Calculated properties

Calculations on tetragonal Ti2Mo2CN (space group I-4m2, No. 119) with PBEsol yield a unit-cell volume of 148.6 Å³ and a number of formula units Z of 2.
With PBEsol, we obtain for orthorhombic HfNbN2 (space group Imma, No. 74) a unit-cell volume of 349.8 Å³ and a number of atoms in the cell of 32.
With r2SCAN, we obtain for monoclinic SrY2F8 (space group C2/m, No. 12) a cell volume of 290.2 Å³, a number of formula units Z of 2 and a volume per atom of 13.19 Å³.
Calculations on KAu4 (space group I4/mmm) with r2SCAN yield a unit cell volume (10 atoms) of 218.5 Å³.
Calculations on MnInMoF6 (space group P-31c) with r2SCAN+U yield a conventional cell volume of 319.3 Å³, a number of formula units Z of 2 and a volume per atom of 17.74 Å³.
With PBEsol, we obtain for monoclinic TiVAs2 (space group P2_1/m, No. 11) a cell volume V (Z = 2) of 126.9 Å³.
With MACE-MPA-0 (machine-learned potential), we obtain for tetragonal FeIr2Al3 (space group P4/mmm, No. 123) a conventional cell volume of 77.73 Å³ and a number of atoms in the cell of 6.
With rev-vdW-DF2, we obtain for trigonal SnSiNSb (space group P3m1, No. 156) a unit cell volume (Z = 1) of 101.1 Å³ and a volume per atom of 25.28 Å³.
Calculations on trigonal LiRuF6 (space group P312, No. 149) with r2SCAN yield a volume of the conventional unit cell (Z = 1) of 94.30 Å³ and a volume per atom of 11.79 Å³.
Calculations on tetragonal SnGeO4 (space group I4_1/amd, No. 141) with SCAN+rVV10 yield a volume of the unit cell (24 atoms) of 272.4 Å³.
With PBEsol, we obtain for rhombohedral YScAl2O6 (space group R-3, No. 148) a unit-cell volume (hexagonal axes) of 349.9 Å³, a number of atoms in the cell of 30 and a volume per atom of 11.66 Å³.
Calculations on cubic Nb3CrCo2B (space group Fd-3m, No. 227) with PBE yield a unit cell volume of 1529 Å³ and a number of atoms in the cell of 112.